DFT results

We ran HSE06 on B2O3 in Fdd2, #43 and found that its unit cell volume is 528.8 Å³ and its number of atoms in the cell is 40.